C₁₀H₂₀CaN₂O₈S₂ (P1̄, no. 2), (100) slab, O termination above H (out of OH), a half-occupied layer of H, S, C, H, O (out of OH), 2 H, O, C and H, from the bulk band edges by HSE06 -> surface ionisation energy 8.83 eV
Na2TiGeO5 (P4/nmm), (101) surface, ending in half a plane of Na over 2 O, from the bulk band edges by HSE06 -> surface ionisation energy 6.66 eV
V₃O₇ (trivanadium heptoxide) (C2/c, no. 15), (100) slab, O termination above O and VO, from the bulk band edges by r²SCAN+U -> surface ionisation energy 6.57 eV
BaIrF₆ (barium hexafluoroiridate(IV)) (R3̄, no. 148), (101̄0) slab, F termination above a half-occupied layer of F and F, from the bulk band edges by r2SCAN -> surface ionisation energy 6.79 eV
Ca4RuO6 (R-3c), (11-20) surface by r2SCAN -> surface ionisation energy 2.84 eV
hexagonal perovskite Ba₅Ta₄O₁₅, (011̄1) slab, BaO₂ termination above O, from the bulk band edges by r2SCAN -> surface ionisation energy 5.99 eV
Sr₂PdO₃ (Immm, no. 71), (001) slab by r²SCAN+rVV10 -> surface ionisation energy 3.01 eV
Sr₃As₄ (Fdd2, no. 43), (010) slab by r2SCAN -> surface ionisation energy 3.50 eV
Li2TeS3 (P21/c), (100) surface by r²SCAN+rVV10 -> surface ionisation energy 5.64 eV
BaMg₂Bi₂ (I4/mmm, no. 139), (103) slab, Mg termination above Bi, from the bulk band edges by HSE06 -> surface ionisation energy 3.58 eV
Na₂UTeO₇ (Ama2, no. 40), (110) slab, O termination above O and O, from the bulk band edges by HSE06 -> surface ionisation energy 7.84 eV
Ag₂CdO₄ (I4₁/amd, no. 141), (001) slab by r²SCAN+U -> surface ionisation energy 6.72 eV
ordered Hf₀.₅Zr₀.₂₅Ti₀.₂₅S₂ (Pm, no. 6), atomically thin sheet, 2 layers by vdW-DF2 -> surface ionisation energy 6.33 eV
Ba2SrIn2O6 (I4/mmm), (001) surface, ending in O over Ba, from the bulk band edges by r2SCAN -> surface ionisation energy 4.17 eV
MgBe₂N₂ (P3̄m1, no. 164), (101̄1) slab, 11.4 Å film by PBEsol -> surface ionisation energy 4.06 eV
beta-tellurium dioxide (Pbca, no. 61), (001) slab, O termination above Te, from the bulk band edges by HSE06 -> surface ionisation energy 6.40 eV
ordered InAs₀.₈₇₅P₀.₁₂₅ (F4̄3m, no. 216), (100) slab, a half-occupied layer of In termination above 4 As, from the bulk band edges by HSE06 -> surface ionisation energy 4.87 eV
Sr₃MgPtO₆ (R3̄c, no. 167), (011̄2) slab, O termination above Sr, from the bulk band edges by HSE06 -> surface ionisation energy 5.51 eV
MgZn₂N₂ (P3̄m1, no. 164), (011̄1) slab, N termination above MgZn₂, from the bulk band edges by HSE06 -> surface ionisation energy 3.34 eV
RbScO₂ (R3̄m, no. 166), (0001) slab, a half-occupied layer of Rb termination above O, from the bulk band edges by r2SCAN (remark: The ionisation energy lies outside the usual range, so it may be wrong) -> surface ionisation energy 1.24 eV
LaY3S6 (P21/m), (100) surface, ending in S over Y and S, from the bulk band edges by r2SCAN -> surface ionisation energy 5.31 eV
ordered CuGa₀.₅Al₀.₅SeS (C2, no. 5), (110) slab, Cu termination above S, Cu, Se and Ga, from the bulk band edges by r2SCAN -> surface ionisation energy 5.29 eV
Ra(NO₃)₂ (radium nitrate) (Pnma, no. 62), (001) slab by r²SCAN+rVV10 -> surface ionisation energy 6.81 eV
BiSbS₃ (Pnma, no. 62), (100) slab, S termination above Sb, from the bulk band edges by r²SCAN+rVV10 -> surface ionisation energy 5.73 eV